r2SCAN meta-GGA run on Cd4SnGeO8 (C2/m), +1% biaxial strain in the (010) plane finished: lowest optical phonon at the zone centre (negative if imaginary) = 59.59 cm⁻¹
r2SCAN meta-GGA run on Sn6Pd2Ni (#14) finished: electrons per atom (filled shells, Ni 3d) = 9.0, band centre from the Fermi level (filled shells, Ni 3d) = -2.13 eV, electrons per atom (filled shells, Pd 4d) = 9.3, band centre from the Fermi level (filled shells, Pd 4d) = -3.55 eV, electrons per atom (filled shells, Sn 5s) = 1.5, band centre from the Fermi level (filled shells, Sn 5s) = -7.13 eV